First-principles data

VAg$_{5}$S$_{4}$F$_{2}$ (space group Amm2, #38), electrons as charge carriers by r²SCAN+SOC (remark: The undoped crystal's own electrons and holes change the coefficient by 10 μV/K or more up to 10¹⁹ per cm³ at 600 K and up to 10²⁰ at 900 K, and the second set's often at heavier doping and lower temperature too. Those values, of which some even have their sign reversed, hang on the gap, and on giving electrons and holes the same relaxation time. r2SCAN usually makes a gap too narrow. HSE06 gives these bands a gap of 1.10 eV) => highest power factor normalised by the relaxation time at room temperature 4.4 ×10¹⁰ W/(m K² s), highest power factor normalised by the relaxation time at 600 K 15 ×10¹⁰ W/(m K² s), highest power factor normalised by the relaxation time at 900 K 27 ×10¹⁰ W/(m K² s)
Sn$_{2}$Ag$_{3}$Si$_{3}$P$_{6}$ (space group I-43m, #217), hole transport by r²SCAN+SOC (remark: The undoped crystal's own electrons and holes change the coefficient by 10 μV/K or more up to 10¹⁸ per cm³ at 300 K, up to 10¹⁹ at 600 K and up to 10²⁰ at 900 K, and the second set's often at heavier doping and lower temperature too. Those values, of which some even have their sign reversed, hang on the gap, and on giving electrons and holes the same relaxation time. r2SCAN usually makes a gap too narrow. HSE06 gives these bands a gap of 0.49 eV) => highest power factor normalised by the relaxation time at room temperature 32 ×10¹⁰ W/(m K² s), highest power factor normalised by the relaxation time at 600 K 43 ×10¹⁰ W/(m K² s), highest power factor normalised by the relaxation time at 900 K 42 ×10¹⁰ W/(m K² s)
ordered W$_{0.5}$Mo$_{0.5}$S$_{2}$ (space group Cmm2, #35), hole transport by HSE06+SOC => highest power factor normalised by the relaxation time at room temperature 3.9 ×10¹⁰ W/(m K² s), highest power factor normalised by the relaxation time at 600 K 13 ×10¹⁰ W/(m K² s), highest power factor normalised by the relaxation time at 900 K 27 ×10¹⁰ W/(m K² s)
V$_{3}$BiO$_{9}$ (space group C222$_{1}$, #20), hole transport by r²SCAN+SOC => highest power factor normalised by the relaxation time at room temperature 14 ×10¹⁰ W/(m K² s), highest power factor normalised by the relaxation time at 600 K 18 ×10¹⁰ W/(m K² s), highest power factor normalised by the relaxation time at 900 K 17 ×10¹⁰ W/(m K² s)
K4Na2TeO6 (space group P21/c), holes by r²SCAN+SOC (remark: The holes are so heavy that they may hop rather than move in bands, which the calculation assumes) => highest power factor normalised by the relaxation time at room temperature 5.5 ×10¹⁰ W/(m K² s)
Ga7AlP8 (space group F-43m), electrons by r²SCAN+SOC => highest power factor normalised by the relaxation time at room temperature 15 ×10¹⁰ W/(m K² s), highest power factor normalised by the relaxation time at 600 K 56 ×10¹⁰ W/(m K² s), highest power factor normalised by the relaxation time at 900 K 110 ×10¹⁰ W/(m K² s)
LaSb$_{3}$O$_{9}$ (space group Cmcm, #63), hole transport by HSE06+SOC => highest power factor normalised by the relaxation time at room temperature 9.2 ×10¹⁰ W/(m K² s), highest power factor normalised by the relaxation time at 600 K 16 ×10¹⁰ W/(m K² s), highest power factor normalised by the relaxation time at 900 K 21 ×10¹⁰ W/(m K² s)
InBiTe$_{2}$ (space group R3m, #160), hole transport by HSE06+SOC => highest power factor normalised by the relaxation time at room temperature 12 ×10¹⁰ W/(m K² s), highest power factor normalised by the relaxation time at 600 K 42 ×10¹⁰ W/(m K² s), highest power factor normalised by the relaxation time at 900 K 77 ×10¹⁰ W/(m K² s)
YOF (space group Pnma, #62), electrons as charge carriers by HSE06+SOC => highest power factor normalised by the relaxation time at room temperature 29 ×10¹⁰ W/(m K² s), highest power factor normalised by the relaxation time at 600 K 47 ×10¹⁰ W/(m K² s), highest power factor normalised by the relaxation time at 900 K 55 ×10¹⁰ W/(m K² s)
PbP$_{7}$ (space group P2$_{1}$/c, #14), electrons as charge carriers by r²SCAN+SOC (remark: The undoped crystal's own electrons and holes change the coefficient by 10 μV/K or more up to 10¹⁹ per cm³ at 900 K, and the second set's often at heavier doping and lower temperature too. Those values hang on the gap, and on giving electrons and holes the same relaxation time. r2SCAN usually makes a gap too narrow. HSE06 gives these bands a gap of 1.21 eV) => highest power factor normalised by the relaxation time at room temperature 9.5 ×10¹⁰ W/(m K² s), highest power factor normalised by the relaxation time at 600 K 18 ×10¹⁰ W/(m K² s), highest power factor normalised by the relaxation time at 900 K 25 ×10¹⁰ W/(m K² s)
PdErSb (space group F-43m, #216), electrons as charge carriers by HSE => highest power factor normalised by the relaxation time at room temperature 23 ×10¹⁰ W/(m K² s), highest power factor normalised by the relaxation time at 600 K 54 ×10¹⁰ W/(m K² s), highest power factor normalised by the relaxation time at 900 K 90 ×10¹⁰ W/(m K² s)
Na$_{2}$Mg(SO$_{3}$)$_{2}$·2H$_{2}$O (space group P-1, #2), hole transport by HSE06+SOC (remark: The holes are so heavy that they may hop rather than move in bands, which the calculation assumes) => highest power factor normalised by the relaxation time at room temperature 4.1 ×10¹⁰ W/(m K² s), highest power factor normalised by the relaxation time at 600 K 3.1 ×10¹⁰ W/(m K² s), highest power factor normalised by the relaxation time at 900 K 3.8 ×10¹⁰ W/(m K² s)
BiLaS$_{3}$ (space group P2$_{1}$/m, #11), electrons as charge carriers by r²SCAN+SOC (remark: The undoped crystal's own electrons and holes change the coefficient by 10 μV/K or more up to 10¹⁸ per cm³ at 900 K, and the second set's often at heavier doping and lower temperature too. Those values hang on the gap, and on giving electrons and holes the same relaxation time. r2SCAN usually makes a gap too narrow. HSE06 gives these bands a gap of 1.32 eV) => highest power factor normalised by the relaxation time at room temperature 4.7 ×10¹⁰ W/(m K² s), highest power factor normalised by the relaxation time at 600 K 12 ×10¹⁰ W/(m K² s), highest power factor normalised by the relaxation time at 900 K 17 ×10¹⁰ W/(m K² s)
Sc$_{2}$CdS$_{4}$ (space group Fd-3m, #227), electrons as charge carriers by r²SCAN+SOC => largest ratio of power factor to scattering time at 900 K with a thermopower of at least 100 μV/K in magnitude 11 ×10¹⁰ W/(m K² s)
MoMg$_{3}$N$_{4}$ (space group Pmn2$_{1}$, #31), electrons as charge carriers by r²SCAN+SOC => highest power factor normalised by the relaxation time at room temperature 18 ×10¹⁰ W/(m K² s), highest power factor normalised by the relaxation time at 600 K 25 ×10¹⁰ W/(m K² s), highest power factor normalised by the relaxation time at 900 K 25 ×10¹⁰ W/(m K² s)
CdBaP$_{2}$O$_{7}$ (space group P-1, #2), hole transport by HSE06+SOC (remark: The holes are so heavy that they may hop rather than move in bands, which the calculation assumes) => highest power factor normalised by the relaxation time at room temperature 7.6 ×10¹⁰ W/(m K² s), highest power factor normalised by the relaxation time at 600 K 9.5 ×10¹⁰ W/(m K² s), highest power factor normalised by the relaxation time at 900 K 10 ×10¹⁰ W/(m K² s)